Simulation summary

* Ge1 Hf2 Ni9 [P4/mmm, no. 123]: DFT (r2SCAN) principal component of the electric field gradient at the hafnium site 2.04 ×10²¹ V/m², Hf quadrupolar asymmetry parameter ηQ 0.00, absolute value of the nuclear quadrupole coupling constant of hafnium 166 MHz, highest zero-field quadrupole resonance frequency of the Hf nuclei 35.6 MHz, principal component of the electric field gradient at the germanium site 0.39 ×10²¹ V/m², Ge quadrupolar asymmetry parameter ηQ 0.00
* K1 Ni1 Te3 U1 [Cmcm, no. 63]: r²SCAN+rVV10 principal component of the electric field gradient at the potassium site 0.23 ×10²¹ V/m², K quadrupolar asymmetry parameter ηQ 0.94, absolute value of the nuclear quadrupole coupling constant of potassium 0.337 MHz, highest zero-field quadrupole resonance frequency of the K nuclei 0.192 MHz, principal component of the electric field gradient at the nickel site -4.92 ×10²¹ V/m², Ni quadrupolar asymmetry parameter ηQ 0.75
* Ga6 Ni4 Y1 [P-6m2, no. 187]: DFT (r2SCAN) principal component of the electric field gradient at the yttrium site -4.63 ×10²¹ V/m², Y quadrupolar asymmetry parameter ηQ 0.00
* Co1 Ga3 La3 Sn2 [P-62m, no. 189]: DFT (r2SCAN) principal component of the electric field gradient at the tin site -21.7 ×10²¹ V/m², Sn quadrupolar asymmetry parameter ηQ 0.00
* SrBePF [P4/nmm]: DFT (r2SCAN) principal component of the electric field gradient at the strontium site -1.01 ×10²¹ V/m², Sr quadrupolar asymmetry parameter ηQ 0.00, absolute value of the nuclear quadrupole coupling constant of strontium 7.42 MHz, highest zero-field quadrupole resonance frequency of the Sr nuclei 1.24 MHz, principal component of the electric field gradient at the beryllium site 0.018 ×10²¹ V/m², Be quadrupolar asymmetry parameter ηQ 0.00
* C20H34N2NiO10 [P-1, no. 2]: r²SCAN+rVV10 principal component of the electric field gradient at the nitrogen site -8.52 ×10²¹ V/m², N quadrupolar asymmetry parameter ηQ 0.05, absolute value of the nuclear quadrupole coupling constant of nitrogen 4.21 MHz, highest zero-field quadrupole resonance frequency of the N nuclei 3.21 MHz, principal component of the electric field gradient at the nickel site -5.27 ×10²¹ V/m², Ni quadrupolar asymmetry parameter ηQ 0.11
* Fe1 Pd12 Y3 [P4/mmm, no. 123]: DFT (r2SCAN) principal component of the electric field gradient at the iron site -1.59 ×10²¹ V/m², Fe quadrupolar asymmetry parameter ηQ 0.00
* MgNi4P2 [R-3m]: DFT (r2SCAN) principal component of the electric field gradient at the magnesium site -0.12 ×10²¹ V/m², Mg quadrupolar asymmetry parameter ηQ 0.00, absolute value of the nuclear quadrupole coupling constant of magnesium 0.574 MHz, highest zero-field quadrupole resonance frequency of the Mg nuclei 0.172 MHz, principal component of the electric field gradient at the phosphorus site 2.73 ×10²¹ V/m², P quadrupolar asymmetry parameter ηQ 0.00